Computed values

AgCl3 in R-3m by DFT-HSE06 (remark: doubtful: two programs disagree under PBEsol) → lowest zone-center optical phonon frequency (negative if imaginary) -132.9 cm^-1
Sc3Zn2Sn in P4/mmm by DFT-PBEsol → E_form -0.47 eV atom⁻¹
CCl2F2 in Fdd2 by r2SCAN+rVV10 → distance to the convex hull 29 meV atom⁻¹, cohesive energy of the solid 3.57 eV atom⁻¹, mass per unit volume 2.14 g/cm^3
Sc2RuPdGa4 in Amm2, No. 38 by DFT-r2SCAN → nearest-neighbour Ru–Ga distance 2.53 Å, nearest-neighbour Pd–Ga distance 2.55 Å, nearest-neighbour Sc–Ru distance 2.73 Å, nearest-neighbour Sc–Pd distance 2.79 Å
cubic TiN (100)/cubic CsPbF3 (100) by r2SCAN+rVV10 → minimum distance across the interface d_min 2.10 Å
Ca2Sc3InO8 in Cm, No. 8 by DFT-PBEsol → electron effective mass 1.07 m₀
AgCd2AlO4 in I-42m, Cd on Al's site by r2SCAN with HSE06 band edges → trap level E_t − E_v (0/-) 1.07 eV, trap depth E_c − E_t (0/-) 0.29 eV
Chevrel phase CeMo6S8 by r2SCAN+rVV10 → mean atomic volume 18.3 Å^3/atom
Y5NiRh4 in P4/mmm, No. 123 by DFT-r2SCAN → ħω_p (intraband, unscreened) 4.35 eV, smallest eigenvalue of the unscreened plasma frequency tensor 3.98 eV, lowest volume plasmon energy E_p 11.37 eV, −ε_1/ε_2 at 633 nm 0.48, total solar absorptance of an opaque surface 40 %, luminous transmittance of a 10 nm thick film 46 %
SrThCu2Ge2 in P-3m1 by DFT-r2SCAN → N(E_F) including spin-orbit coupling 0.24 per eV per atom
CuAu-type NaBi by r2SCAN+rVV10 → incompressibility 34 GPa
Cs2AgNdBr6(221) slab in Fm-3m, No. 225 by r2SCAN+rVV10 → surface energy σ 0.29 J m-2
Pt2Zn3In2 in P63/mmc, No. 194 by DFT-r2SCAN → 5d-projected local density of states at the Fermi level per eV per platinum atom 0.22, 3d-projected local density of states at the Fermi level per eV per zinc atom 0.009, 5s-projected local density of states at the Fermi level per eV per indium atom 0.085, 5p-projected local density of states at the Fermi level per eV per indium atom 0.58
LaCu6Ga6 in Immm by DFT-r2SCAN → average atomic basin volume of lanthanum from Bader analysis 20.3 Å3, average atomic basin volume of copper from Bader analysis 13.3 Å3, average atomic basin volume of gallium from Bader analysis 15.5 Å3
Y2RuO6 in P21/c, No. 14 by DFT-r2SCAN → C44 68.5 GPa, C55 43.4 GPa, C66 61.1 GPa, C15 -17.1 GPa, C25 1.5 GPa, C35 -12.0 GPa
Ru2ZnSi2 in P4/mbm, No. 127 by DFT-r2SCAN → 4d-projected local density of states at the Fermi level per eV per ruthenium atom 0.60, 3d-projected local density of states at the Fermi level per eV per zinc atom 0.012, 3p-projected local density of states at the Fermi level per eV per silicon atom 0.15